Computed values

AM05 predicts that zincblende SiGe has a volume of the unit cell of 173.6 Å³, a number of formula units Z of 4 and a volume per atom of 21.70 Å³.
r2SCAN predicts that Sm3AgSnS7 (P63) has a unit cell volume of 539.8 Å³ and a number of formula units Z of 2.